Calculated properties

DFT (r2SCAN) gives tetragonal Ru4CuAl5 (P4/mmm, No. 123) a distance between the nearest ruthenium and aluminum atoms of 2.50 Å and a distance between the nearest copper and aluminum atoms of 2.61 Å.

r2SCAN+rVV10 predicts that rhombohedral CaMgTe2 (R-3m, No. 166) has a vibrational Helmholtz free energy at 50 K of 23 meV atom⁻¹, a vibrational Helmholtz free energy at 100 K of 18 meV atom⁻¹, a vibrational Helmholtz free energy at 200 K of -7 meV atom⁻¹, a vibrational Helmholtz free energy at 298 K of -43 meV atom⁻¹, a vibrational Helmholtz free energy at 600 K of -197 meV atom⁻¹ and a vibrational Helmholtz free energy at 1000 K of -460 meV atom⁻¹.

DFT (r2SCAN) predicts that the Mössbauer hyperfine parameters of 237Np in trigonal NaNpTiO6 (P-31c, No. 163) has a Np isomer shift δ (vs. NpAl2) of -79 mm/s, an e²qQ for Np of 70.84 mm/s, a Np-site Vzz of 36.2 ×10²¹ V/m² and a Np quadrupolar asymmetry parameter ηQ of 0.00.

DFT (PBEsol) gives rhombohedral Zr4Cr (R-3m, No. 166) a C33 of 195.8 GPa, a C44 of 34.84 GPa, an isotropic Poisson ratio (VRH) of 0.352, an isotropic aggregate VP of 4.758 km/s, a shear sound speed (polycrystalline) of 2.276 km/s and a Debye temperature from elastic constants of 281.9 K.

DFT-LDA gives orthorhombic Cs2AuSb (Cmcm, No. 63) a ΔEf of -0.53 eV/atom.

r2SCAN+rVV10 predicts that antimony(0001) with a tantalum dioxide (101) overlayer has a shortest film–substrate distance of 2.83 Å.

DFT (r2SCAN) predicts that half-Heusler titanium cobalt antimonide (F-43m, No. 216) (T = 600 K) has a frequency at 50% cumulative lattice thermal conductivity of 86 cm^-1 and a frequency at 90% cumulative lattice thermal conductivity of 166 cm^-1.

HSE06+SOC gives rhombohedral CuScTe2 (R3m, No. 160) an undoped conductivity σ along lattice vector a divided by scattering time τ at 300 K of 0.0013 ×10¹⁸ per Ω m s, an undoped conductivity σ along lattice vector a divided by scattering time τ at 600 K of 0.17 ×10¹⁸ per Ω m s, an undoped conductivity σ along lattice vector a divided by scattering time τ at 900 K of 1.1 ×10¹⁸ per Ω m s, a conductivity-to-relaxation-time ratio (undoped, c direction, 300 K) of 0.00081 ×10¹⁸ per Ω m s, a conductivity-to-relaxation-time ratio (undoped, c direction, 600 K) of 0.14 ×10¹⁸ per Ω m s and a conductivity-to-relaxation-time ratio (undoped, c direction, 900 K) of 0.94 ×10¹⁸ per Ω m s.

r2SCAN with HSE06 band edges predicts that a zirconium substitutional on lanthanum in monoclinic La5O2NS4 (C2/m, No. 12) (Wyckoff 4i, x = 0.08, y = 0, z = 0.59, growth conditions giving the defect its lowest formation energy) has a ΔEf(q = +1) with the Fermi energy at the VBM of -0.94 eV.

r2SCAN+rVV10 and r2SCAN gives γ-indium(II) selenide (R3m, No. 160) a frequency of the most intense IR-active phonon of 176 cm^-1, an intensity of the strongest IR band of 226 km/mol, an infrared intensity sum of 269 km/mol and a highest polar LO phonon frequency of 228 cm^-1.

hybrid DFT (HSE06) gives Ti on Mg's site next to a vacancy of O in MgO (Fm-3m) a (0/-) acceptor level above the valence band of 6.28 eV and a (0/-) acceptor level below the conduction band of 0.26 eV.

DFT (r2SCAN) predicts that tetragonal Mg2NbPd9 (P4/mmm, No. 123) has an elastic shear modulus of 60.9 GPa, an E-modulus of 162 GPa, a Poisson coefficient of 0.33, a density of 9.99 g/cm³, a bulk modulus B of 159 GPa and a universal anisotropy factor AU of 1.2.

DFT (r2SCAN) gives orthorhombic Mn4NiPt5 (Pmmm, No. 47) a calculated band gap with SOC of 0.00 eV.

r2SCAN shifted to the HSE06 gap+SOC predicts that rhombohedral Tl2U3TiO12 (R-3m, No. 166) has a long-wavelength refractive index of 2.11, an ion-clamped dielectric constant of 4.44, a n(589 nm) of 2.18, a birefringence in the long-wavelength limit of 0.038, a double refraction for 589 nm light of 0.031 and an Abbe no. of 19.

DFT (r2SCAN) predicts that SrPt4Au8 (I4/mmm) has a stiffness coefficient c11 of 217 GPa, a stiffness coefficient c12 of 87.8 GPa, a stiffness coefficient c13 of 116 GPa, a stiffness coefficient c33 of 185 GPa, a stiffness coefficient c44 of 41.4 GPa and a stiffness coefficient c66 of 11.0 GPa.

DFT (r2SCAN) gives ScMg (Pmmn) a paramagnetic Curie temperature θp of 48 K.

DFT (r2SCAN) gives trigonal NaCaCuF6 (P-31c, No. 163) an electron effective mass m* of 18.00 m_e.

DFT (r2SCAN) predicts that hexagonal MgGa2 (P6/mmm, No. 191) has a real permittivity ε′ at 633 nm of -42 and an imaginary relative permittivity (2nk) at 633 nm of 23.

r2SCAN+rVV10 predicts that tetragonal BiThTe (P4/nmm, No. 129) has an absorption cross section per unit volume of a small sphere in water from 400 to 700 nm of 11 μm²/μm³ and an absorption cross section per unit volume of a small sphere in water from 700 to 1350 nm of 9.6 μm²/μm³.

r2SCAN+rVV10 gives trigonal AcAlI (P-3m1, No. 164) a net spin magnetisation including spin-orbit coupling of 0.27 μB per formula unit.

DFT (r2SCAN) gives rhombohedral Fe2Ir3 (R-3m, No. 166) a colour parameter L* of 86, an a* (CIELAB colour) of 1, a color parameter b* of 4 and a C* (CIELAB color) of 4.

DFT (r2SCAN) predicts that orthorhombic TiNb4B6 (Cmmm, No. 65) has a ΔEf of -0.91 eV/atom.

r2SCAN+rVV10 gives monoclinic La6Ge2SiTe3 (C2/m, No. 12) a total solar absorptance of an opaque surface of 63 %, a VLT (10 nm film) of 45 %, a bandwidth of hyperbolic dispersion of 0.00 eV and an average interband dielectric loss factor ε″ over the 800–2500 nm band of 13.

r2SCAN+rVV10 predicts that monoclinic Cs3GaSe3 (P21/c, No. 14) (T = 300 K) has a lattice component of thermal conductivity (κl) of 0.29 W/mK, an isotopically pure lattice thermal conductivity of 0.29 W/mK, a lattice thermal conductivity at a crystallite size of 100 nm of 0.27 W/mK, a phonon thermal diffusivity of 0.26 mm²/s, an isochoric volumetric heat capacity of 1.09 MJ/(m³ K) and a Cv-weighted anharmonic phonon linewidth as % of frequency of 5.9.

DFT (PBEsol) predicts that A15 Ti3Ir (Pm-3n, No. 223) (ε_biax = +2.4% in the (001) plane) has a lowest ω_opt(Γ) (< 0 if imaginary) of 106.2 cm^-1.

r2SCAN+rVV10 predicts that triclinic C13H10BrNO2 (P-1, No. 2) has a stiffness coefficient c44 of 8.6 GPa, a stiffness coefficient c55 of 4.5 GPa, a stiffness coefficient c66 of 5.9 GPa, a stiffness coefficient c14 of 1.4 GPa, a stiffness coefficient c15 of -0.2 GPa and a stiffness coefficient c16 of -1.2 GPa.

rev-vdW-DF2 predicts that hexagonal BaV6O11 (P63/mmc, No. 194) has a ΔEf of -2.62 eV/atom.

r2SCAN shifted to the HSE06 gap predicts that Li2Ti6O13 (C2/m) has a long-wavelength refractive index of 2.08, an ion-clamped dielectric constant of 4.32, a n(589 nm) of 2.14, a birefringence in the long-wavelength limit of 0.094, a double refraction for 589 nm light of 0.100 and an Abbe no. of 23.

r2SCAN+U gives trigonal KCaUCl6 (P-31c, No. 163) an isochoric specific heat capacity (298 K) of 0.405 J/g·K.

DFT (r2SCAN) predicts that monoclinic Mg6Se5S (C2/m, No. 12) (T = 300 K) has a median mean free path Λ of thermal energy carriers of 42 nm, a median velocity of the phonons responsible for heat conduction of 3.3 km/s and a thermal-conductivity-weighted median phonon lifetime of 14 ps.

r2SCAN+rVV10 predicts that monoclinic plutonium(III) bromide (PuBr3) (C2/m, No. 12) has an electron effective mass m* of 10.00 m_e.

B3LYP gives hP12-WB2 (P63/mmc) a C33 of 691 GPa, a C44 of 217 GPa and a C66 of 234 GPa.